| Crystal | Symmetry | Method | Result |
|---|---|---|---|
| triclinic C₁₆H₁₄O₅ | P1̄ | r2SCAN+rVV10 | mh* at 21° from [11̄0] 3.0 m_e; mh* at 20° from [110] 9.3 m_e; hole effective mass at 7° from the normal to the ab plane 31 m_e |
| triclinic NH₄Li(NH₃)₄PNH₂S₃·NH₃ | P1̄ | r2SCAN+rVV10 | hole effective mass mh* at 8° from [010] 3.5 m_e; hole eff. mass (19° from bc-plane normal) 17 m_e; effective mass of holes at 18° to the c-axis 32 m_e |